Calculated properties

We ran HSE06 + spin-orbit coupling on electrons in the conduction band of ordered MgTe0.8S0.2 [I-4m2, no. 119] and found that its maximum S²σ/τ at room temperature is 1.9 ×10¹⁰ W/(m K² s), its maximum S²σ/τ at 600 K is 5.0 ×10¹⁰ W/(m K² s) and its maximum S²σ/τ at 900 K is 12 ×10¹⁰ W/(m K² s).
We ran HSE06 + spin-orbit coupling on electrons in the conduction band of ZnSO4·H2O [C2/c, no. 15] and found that its maximum S²σ/τ at room temperature is 2.9 ×10¹⁰ W/(m K² s), its maximum S²σ/τ at 600 K is 8.2 ×10¹⁰ W/(m K² s) and its maximum S²σ/τ at 900 K is 15 ×10¹⁰ W/(m K² s).
We ran HSE06 + spin-orbit coupling on electrons in the conduction band of Dion–Jacobson perovskite RbSr2Nb3O10 and found that its maximum S²σ/τ at room temperature is 3.9 ×10¹⁰ W/(m K² s), its maximum S²σ/τ at 600 K is 7.6 ×10¹⁰ W/(m K² s) and its maximum S²σ/τ at 900 K is 11 ×10¹⁰ W/(m K² s).
When electrons in the conduction band of CaSnS2F [P4/nmm, no. 129] is calculated with r²SCAN + spin-orbit coupling (remark: The undoped crystal's own electrons and holes change the coefficient by 10 μV/K or more up to 10²¹ per cm³ at 300 K, up to 10²¹ at 600 K and up to 10²¹ at 900 K, and the second set's often at heavier doping and lower temperature too. Those values hang on the overlap, and on giving electrons and holes the same relaxation time. r2SCAN can close a real gap), the maximum S²σ/τ at 600 K is 1.2 ×10¹⁰ W/(m K² s) and the maximum S²σ/τ at 900 K is 2.4 ×10¹⁰ W/(m K² s).
We ran r²SCAN + spin-orbit coupling on electrons in Ba2MgTeO6 [Fm-3m] and found that its maximum S²σ/τ at room temperature is 2.5 ×10¹⁰ W/(m K² s), its maximum S²σ/τ at 600 K is 6.9 ×10¹⁰ W/(m K² s) and its maximum S²σ/τ at 900 K is 12 ×10¹⁰ W/(m K² s).
We ran r²SCAN + spin-orbit coupling on positive charge carriers (holes) in lead zirconium oxide [R-3, no. 148] and found that its maximum PF/τ at room temperature with a Seebeck coefficient of at least 100 μV/K in magnitude is 6.2 ×10¹⁰ W/(m K² s).
We ran HSE06 + spin-orbit coupling on electrons in the conduction band of shortite Na2Ca2(CO3)3 and found that its maximum S²σ/τ at room temperature is 3.5 ×10¹⁰ W/(m K² s), its maximum S²σ/τ at 600 K is 9.4 ×10¹⁰ W/(m K² s) and its maximum S²σ/τ at 900 K is 16 ×10¹⁰ W/(m K² s).
We ran r²SCAN + spin-orbit coupling on positive charge carriers (holes) in BaAgScSe2S [Cmcm, no. 63] and found that its maximum S²σ/τ at 600 K is 14 ×10¹⁰ W/(m K² s) and its maximum S²σ/τ at 900 K is 27 ×10¹⁰ W/(m K² s).
We ran r²SCAN + spin-orbit coupling on electrons in the conduction band of AgPt2Se3 [P-3m1, no. 164] (remark: The undoped crystal's own electrons and holes change the coefficient by 10 μV/K or more up to 10¹⁸ per cm³ at 300 K, up to 10¹⁹ at 600 K and up to 10²⁰ at 900 K, and the second set's often at heavier doping and lower temperature too. Those values hang on the gap, and on giving electrons and holes the same relaxation time. r2SCAN usually makes a gap too narrow. HSE06 gives these bands a gap of 0.55 eV) and found that its maximum S²σ/τ at room temperature is 21 ×10¹⁰ W/(m K² s), its maximum S²σ/τ at 600 K is 61 ×10¹⁰ W/(m K² s) and its maximum S²σ/τ at 900 K is 93 ×10¹⁰ W/(m K² s).
When holes in Bi2OS2 [Cmc21] is calculated with r²SCAN + spin-orbit coupling (remark: The undoped crystal's own electrons and holes change the coefficient by 10 μV/K or more up to 10¹⁸ per cm³ at 900 K, and the second set's often at heavier doping and lower temperature too. Those values hang on the gap, and on giving electrons and holes the same relaxation time. r2SCAN usually makes a gap too narrow. HSE06 gives these bands a gap of 1.29 eV), the maximum S²σ/τ at room temperature is 6.7 ×10¹⁰ W/(m K² s), the maximum S²σ/τ at 600 K is 16 ×10¹⁰ W/(m K² s) and the maximum S²σ/τ at 900 K is 25 ×10¹⁰ W/(m K² s).
We ran r²SCAN + spin-orbit coupling on electrons in the conduction band of Cu2MgSiTe3S [Cm, no. 8] and found that its maximum S²σ/τ at room temperature is 8.3 ×10¹⁰ W/(m K² s), its maximum S²σ/τ at 600 K is 25 ×10¹⁰ W/(m K² s) and its maximum S²σ/τ at 900 K is 39 ×10¹⁰ W/(m K² s).
When electrons in Ba3V2Se8 [R-3m] is calculated with r²SCAN + spin-orbit coupling (remark: The undoped crystal's own electrons and holes change the coefficient by 10 μV/K or more up to 10¹⁹ per cm³ at 900 K, and the second set's often at heavier doping and lower temperature too. Those values, of which some even have their sign reversed, hang on the gap, and on giving electrons and holes the same relaxation time. r2SCAN usually makes a gap too narrow. HSE06 gives these bands a gap of 1.50 eV), the maximum S²σ/τ at room temperature is 13 ×10¹⁰ W/(m K² s), the maximum S²σ/τ at 600 K is 14 ×10¹⁰ W/(m K² s) and the maximum S²σ/τ at 900 K is 14 ×10¹⁰ W/(m K² s).